YScAl2N4 (space group Pmm2) was studied in DFT-PBE, where its cell volume equals 87.58 Å³ and its number of atoms in the cell equals 8. Within r²SCAN+rVV10, monoclinic In₄S₃Te₃ (space group C2/m) is found to have a unit cell volume of 556.5 Å³ and a number of atoms in the cell of 20. Within r²SCAN+rVV10, tetragonal Ba₂PuS₆ (space group P4₂/nmc) is found to have a cell volume V (18 atoms) of 461.7 Å³. carlinite (Tl₂S) was studied in r²SCAN+rVV10, where its unit cell volume (hexagonal axes, 81 atoms) equals 2337 Å³. marcasite-type OsSb₂ was studied in DFT-r2SCAN, where its volume of the conventional unit cell equals 130.0 Å³ and its number of formula units Z equals 2. TiAg3 (space group I4/mmm) was studied in EAM (force field), where its volume of the conventional unit cell equals 138.4 Å³, its number of formula units Z equals 2 and its volume per atom equals 17.30 Å³. trigonal SrMgAu₂Ga₂ (space group P3̄m1) was studied in r²SCAN+SOC, where its cell volume (Z = 1) equals 127.8 Å³ and its volume per atom equals 21.30 Å³. Within DFT-r2SCAN, rhombohedral KTmS₂ (space group R3̄m) is found to have a cell volume V (hexagonal axes) of 300.2 Å³ and a number of atoms in the cell of 12.